## Au<sub>2</sub>Sn<sub>3</sub>Pb (space group P4<sub>2</sub>/mcm, #132)
GAM results
conventional cell volume (12 atoms): 346.8 Å³
volume per atom: 28.90 Å³